Simulation summary

Q: What does PET-OMat-S (machine-learned potential) give for UCuP2 [I4/mmm, tetragonal]?
A: The unit-cell volume (16 atoms) is 263.2 Å³ and the volume per atom is 16.45 Å³.